Task: estimate the vdW-DF2 result for magnesium hexafluorostannate (MgSnF6) (space group P312).
Answer: average volume per atom 13.2 Å^3/atom

Q: What does r²SCAN+U give for manganese tetraborate (MnB4O7) (space group Cmcm)?
A: The average volume per atom is 7.8 Å^3/atom.